* Bi3 Cu1 La5 [P63/mcm]: PBEsol net magnetisation 0.00 μB per formula unit
* CrPt2Zn [P4/mmm]: LDA magnetic moment 0.00 μB/formula unit
* Cu2IBr [P3m1]: r2SCAN+D4 net magnetic moment 0.00 μB/formula unit
* B3 In1 Ta3 [Imma]: r²SCAN net magnetic moment 0.00 μB per formula unit